Calculated properties

| compound | symmetry | expt. | theory | result |
|---|---|---|---|---|
| ordered Hf0.5Zr0.5C | P4/mmm | - | MACE-MPA-0 (machine-learned potential) | lowest zone-center optical phonon frequency (negative if imaginary) 176.0 1/cm |
| fluorite-type AuGa2 | - | electron–phonon coupling constant 0.442 (fluorite, single crystal, by McMillan's formula, from measured Tc, assuming mu* = 0.1) | r²SCAN | lowest zone-center optical phonon frequency (negative if imaginary) 137.6 1/cm; electron-phonon mass enhancement parameter λ 0.570; electron mean free path at 300 K 11.03 nm |